DFT results

iridium mercury boride Ir4Hg2B3 (Amm2) by r2SCAN+rVV10 → computed band gap Eg 0.00 eV
Bi2O2Se (I4/mmm), +2.25% biaxial strain in the (001) plane by PBEsol → εzz (z normal to the (001) plane) -1.671 %
K2PdI2Br4 (Imm2) by HSE06 → computed direct gap Eg^dir 0.65 eV
strontium gallium phosphide SrGa2P2 (P63/mmc) by HSE06 → computed band gap Eg 0.64 eV